formula & symmetry & case & method & vacuum work function [eV] \\
\hline
Sc-Zn-Ga compound Sc$_{4}$Zn$_{3}$Ga & R-3m, no. 166 & (10-10) slab & r2SCAN & 3.60 \\
Cd2PF & I41/amd & (001) surface & r2SCAN+rVV10 & 4.70 \\
PtAgO$_{2}$ (platinum silver oxide) & P2/m, no. 10 & (001) slab, 8.4 Å film & PBEsol & 5.63 \\
BaCu$_{4}$As$_{2}$ (barium copper arsenide) & R-3m, no. 166 & (0001) slab, top layer Cu, then Cu and As & r2SCAN & 4.02 \\
NbRh3 & Pm-3m & (111) surface & r2SCAN & 4.95 \\
Zr-Ru-Os compound Zr$_{6}$RuOs$_{2}$ & I4/mcm, no. 140 & (116) slab & r2SCAN & 3.89 \\
Y$_{3}$Ge$_{4}$ (yttrium germanide) & Cmcm, no. 63 & (100) slab, top layer Y$_{3}$Ge$_{4}$, then Y$_{3}$Ge$_{4}$ & r2SCAN & 3.48 \\
γ2-Mn5Al8 & R3m & (02-21) surface, ending in Al (out of 3 Al) over 2 Mn & r2SCAN & 4.30 \\
K2Hg7 & P-3m1 & (0001) surface, ending in Hg over K & r2SCAN & 3.27 \\
Nb2MoRh & P4/mmm & (100) surface, ending in MoRh over 2 Nb & r2SCAN & 3.89 \\
Ba-Pt-Ag compound Ba$_{3}$Pt$_{7}$Ag$_{8}$ & P-62m, no. 189 & (30-32) slab & r2SCAN & 3.87 \\
Zr-Ni-Al compound Zr$_{5}$Ni$_{4}$Al & P4/m, no. 83 & (100) slab, top layer Zr, then Ni & r2SCAN & 3.66 \\